Computed values

Calculations on PrAu2Al [Pnma, No. 62] with r2SCAN meta-GGA yield a volume of the unit cell (Z = 4) of 349.1 Å³ and a volume per atom of 21.82 Å³.
With DFT (PBE), we obtain for Na2LiN3C3O3 [Cm, No. 8] a volume of the unit cell of 334.2 Å³ and a number of formula units Z of 2.
Calculations on PbLaAuF8 [I-4, No. 82] with r2SCAN meta-GGA yield a volume of the unit cell of 467.3 Å³ and a number of atoms in the cell of 22.
With DFT (PBEsol), we obtain for MgLuCu2 [Fm-3m] a volume of the unit cell (Z = 4) of 269.5 Å³.
Calculations on SrB2S4 [R-3, No. 148] with r2SCAN meta-GGA yield a volume of the unit cell (hexagonal axes, 63 atoms) of 1424 Å³.
With DFT (PBEsol), we obtain for Cs2CuAuCl6 [I4/mmm] a volume of the unit cell (Z = 2) of 538.5 Å³.
Calculations on Cu2Zn [P-3m1, No. 164] with r2SCAN meta-GGA yield a volume of the unit cell of 36.45 Å³, a number of atoms in the cell of 3 and a volume per atom of 12.15 Å³.
With DFT (PBEsol), we obtain for CsAg2Br3 [Cmcm, No. 63] a volume of the unit cell (24 atoms) of 791.7 Å³.
Calculations on ScNbCo4 [F-43m, No. 216] with DFT-LDA yield a volume of the unit cell (Z = 4) of 290.2 Å³ and a volume per atom of 12.09 Å³.
Calculations on Mg3Al2Si3O12 [Ia-3d, No. 230] with r²SCAN+D3 yield a volume of the unit cell (160 atoms) of 1485 Å³.
Calculations on Ta7AsSe2 [P21/m, No. 11] with r2SCAN meta-GGA yield a volume of the unit cell of 370.8 Å³ and a number of atoms in the cell of 20.
With r²SCAN+rVV10, we obtain for VNi6Al [Fm-3m, No. 225] a volume of the unit cell (Z = 4) of 344.0 Å³.
Calculations on Cu2SnBi [P3m1, No. 156] with r2SCAN meta-GGA yield a volume of the unit cell of 320.4 Å³ and a number of atoms in the cell of 16.
Calculations on wurtzite gallium antimonide with r2SCAN meta-GGA yield a volume of the unit cell (4 atoms) of 115.3 Å³ and a volume per atom of 28.82 Å³.
Calculations on Rb2BaPtO4 [I-4m2, No. 119] with MACE-MPA-0 (machine-learned potential) yield a volume of the unit cell of 316.6 Å³ and a number of formula units Z of 2.
With r2SCAN meta-GGA, we obtain for HoCo3B2 [P6/mmm, No. 191] a volume of the unit cell of 63.66 Å³, a number of formula units Z of 1 and a volume per atom of 10.61 Å³.
Calculations on YAl2N3 [P-3m1, No. 164] with PBE+D2 yield a volume of the unit cell (Z = 2) of 150.0 Å³.
With r2SCAN meta-GGA, we obtain for EuPo [Fm-3m] a volume of the unit cell of 304.8 Å³, a number of atoms in the cell of 8 and a volume per atom of 38.10 Å³.
Calculations on germanium diselenide [C2/c, No. 15] with HSE06+D3 yield a volume of the unit cell (Z = 4) of 328.8 Å³ and a volume per atom of 27.40 Å³.
Calculations on tellurium trioxide [P6322, No. 182] with r2SCAN meta-GGA yield a volume of the unit cell (Z = 2) of 87.68 Å³ and a volume per atom of 10.96 Å³.
Calculations on SrYPt2 [P4/mmm, No. 123] with r2SCAN meta-GGA yield a volume of the unit cell (Z = 1) of 91.64 Å³ and a volume per atom of 22.91 Å³.
Calculations on LiCa3Si2N5 [C2/c, No. 15] with r2SCAN meta-GGA yield a volume of the unit cell (88 atoms) of 1084 Å³ and a volume per atom of 12.32 Å³.
Calculations on As2Os2O7 [Fd-3m, No. 227] with r2SCAN meta-GGA yield a volume of the unit cell of 986.7 Å³ and a number of formula units Z of 8.
With DFT (PBEsol), we obtain for Ti2Au3 [P4/nmm, No. 129] a volume of the unit cell of 164.5 Å³ and a number of formula units Z of 2.